Computed values

PET-OMat-S (machine-learned potential) predicts that orthorhombic Sc₂Cu₃RhSi₄ (space group C222, no. 21) has a polycrystalline transverse sound velocity of 3.147 km/s and an elastic-constant Debye temperature T_D of 425.6 K.
PET-OMat-S (machine-learned potential) predicts that monoclinic Na₃La₂AcTe₆ (space group C2/m, no. 12) has a polycrystalline transverse sound velocity of 1.648 km/s and an elastic-constant Debye temperature T_D of 165.3 K.
PET-OMat-S (machine-learned potential) gives triclinic Sn₂BiSbTe₅ (space group P1, no. 1) (P1-type order, 67% pairs of dissimilar atoms) a polycrystalline transverse sound velocity of 1.581 km/s and an elastic-constant Debye temperature T_D of 158.6 K.
r²SCAN gives Y2ZnCo3 (space group R-3m) (remark: doubtful: it relaxed to a cell whose proportions differ from the given one's by over 8%) a polycrystalline transverse sound velocity of 2.396 km/s and an elastic-constant Debye temperature T_D of 313.4 K.
GGA-PBEsol gives monoclinic Cd₃STeSe (space group Cm, no. 8) a polycrystalline transverse sound velocity of 1.664 km/s and an elastic-constant Debye temperature T_D of 181.9 K.
GGA-PBEsol gives orthorhombic Rb₄ZrTiSb₄ (space group I222, no. 23) a polycrystalline transverse sound velocity of 1.244 km/s and an elastic-constant Debye temperature T_D of 120.8 K.
HSE gives trigonal Sc₂MnRu₂Sn (space group P3̄m1, no. 164) a polycrystalline transverse sound velocity of 3.334 km/s and an elastic-constant Debye temperature T_D of 429.3 K.
GGA-PBEsol gives tetragonal MnZn₄Cd₂ (space group I4/mmm, no. 139) (remark: not the ground state) a polycrystalline transverse sound velocity of 2.568 km/s and an elastic-constant Debye temperature T_D of 337.6 K.